BaPb2F6 (space group P3)
functional: r2SCAN
density: 7.49 g/cm^3
energy relative to competing phases: 21 meV/atom
E_coh per atom: 4.52 eV/atom

tetragonal intermetallic ScRh2In (space group P4/mmm)
functional: r2SCAN
density: 9.23 g/cm^3
energy relative to competing phases: 78 meV/atom
E_coh per atom: 5.18 eV/atom
DOS(EF): 0.42 per eV per atom